Calculated properties

| Compound | Space group | Functional | Remark | Result |
|---|---|---|---|---|
| Co4 Nb1 Rh1 | No. 216 | HSE06 hybrid DFT | - | total spin moment 7.63 μB per formula unit |
| Se4 Zr3 | No. 65 | r2SCAN meta-GGA | - | magnetic moment per formula unit 0.00 μB |
| Nb1 O4 V1 | No. 109 | r2SCAN meta-GGA | - | total spin moment 2.00 μB/formula unit |
| Fe2 Pt8 Zn1 | No. 12 | r2SCAN meta-GGA | - | magnetic moment per formula unit 8.76 μB |
| NbSeS | P-3m1 | r2SCAN+rVV10 | the magnetic order is undecided | net magnetic moment per formula unit 0.83 μB |
| K3 Pa1 Se4 | No. 63 | r2SCAN+rVV10 | - | total magnetic moment 0.00 μB per formula unit |
| MnNi2Al | P4/mmm | vdW-DF2 | - | total spin moment 4.22 μB per formula unit |
| Ni3 Pd5 | No. 35 | DFT (PBE) | another spin order may be lower | magnetic moment per formula unit 4.03 μB |
| RhCo | P-6m2 | DFT (PBE) | - | magnetic moment 2.40 μB/formula unit |
| Ca4 O9 Ru2 | No. 14 | r2SCAN meta-GGA | - | net magnetic moment 0.00 μB/formula unit |
| TiMoCo4 | F-43m | DFT (PBE) | another spin order may be lower | magnetic moment per formula unit 1.2 μB |
| UCuSb | P63/mmc | r2SCAN meta-GGA | another spin order may be lower | magnetic moment per formula unit 3.13 μB |